At the MACE-MPA-0 (machine-learned potential) level, HfZrGeSiO<sub>8</sub> (space group I-4, tetragonal) shows a cell volume of 250.1 Å³ and a number of atoms in the cell of 24. At the DFT (PBEsol) level, Ta<sub>2</sub>V<sub>3</sub>Mn (space group R-3m, rhombohedral) shows a volume of the conventional unit cell (hexagonal axes) of 254.5 Å³ and a number of atoms in the cell of 18. At the DFT (LDA) level, LiAuMoO4 (space group I-4) (remark: doubtful: it relaxed to a cell whose proportions differ from the given one's by over 8%) shows a cell volume V (14 atoms) of 200.1 Å³. At the DFT (r2SCAN) level, CaCu2Al2 (space group P4/nmm) shows a unit cell volume (10 atoms) of 177.9 Å³ and a volume per atom of 17.79 Å³.